{"compound": "Te8 W5", "space_group": "C2/m", "method": "PBEsol", "volume of the conventional unit cell (Z = 2) [Å³]": 602.8, "volume per atom [Å³]": 23.19}
{"compound": "Au2 Pt3 Ti1", "space_group": "Cmmm", "method": "HSE06", "volume of the conventional unit cell [Å³]": 189.3, "number of atoms in the cell": 12}
{"compound": "Ba2 Bi1 Ir1 O6", "space_group": "P-1", "method": "HSEsol", "volume of the conventional unit cell [Å³]": 148.0, "number of atoms in the cell": 10, "volume per atom [Å³]": 14.80}
{"compound": "B1 Ga1 P2", "space_group": "P-4m2", "method": "r2SCAN", "volume of the conventional unit cell (Z = 1) [Å³]": 62.66}
{"compound": "Al4PAs3", "space_group": "Pmm2", "method": "PET-OMat-S (machine-learned potential)", "volume of the conventional unit cell [Å³]": 182.7, "number of formula units Z": 1}
{"compound": "SrCa3Pb6Ga2", "space_group": "R3m", "method": "PET-OMat-S (machine-learned potential)", "volume of the conventional unit cell (hexagonal axes) [Å³]": 1104, "number of formula units Z": 3}
{"compound": "Li2 O6 Sb1 Ta1", "space_group": "P4/m", "method": "SevenNet-l3i5 (machine-learned potential)", "volume of the conventional unit cell (10 atoms) [Å³]": 115.4}
{"compound": "Ru6CoAg", "space_group": "Pm-3", "method": "r2SCAN", "volume of the conventional unit cell (Z = 1) [Å³]": 112.1, "volume per atom [Å³]": 14.01}
{"compound": "Au1 Ba2 Br1 S2", "space_group": "R-3m", "method": "SCAN", "volume of the conventional unit cell (hexagonal axes) [Å³]": 670.5, "number of formula units Z": 3}
{"compound": "CeNi2Ga", "space_group": "Pnma", "method": "r2SCAN+rVV10", "volume of the conventional unit cell [Å³]": 257.6, "number of formula units Z": 4}
{"compound": "Al2 Br8 Tl1", "space_group": "C2/m", "method": "r2SCAN+rVV10", "volume of the conventional unit cell (22 atoms) [Å³]": 726.9}
{"compound": "D022 TiAl3", "method": "PET-OMat-S (machine-learned potential)", "volume of the conventional unit cell (8 atoms) [Å³]": 126.7}